With r²SCAN, we obtain for LaKSi (P21/m) a unit cell volume of 1018 Å³ and a number of formula units Z of 8.